Calculated properties

Formula & Symmetry & Theory & Result \\
\hline
Al1 As4 Ga1 In4 P2 & Cm & PET-MAD-S 1.6+D3(BJ) (machine-learned potential) & unit cell volume (Z = 2) 606.3 Å³ \\
Co2WSi2 & Fmmm & WC & unit cell volume 244.8 Å³; number of atoms in the cell 20; volume per atom 12.24 Å³ \\